Formula, Symmetry, System, Method, Largest lasting magnetic moment of any d shell in the paramagnetic regime [μ_B], Instantaneous d-shell moment (maximum over sites) [μ_B], Effective mass enhancement
NbRuAl, "Cmcm, No. 63", at the lattice parameters of ZrRuAl, PBEsol+DMFT, 0.110, 1.717, 1.117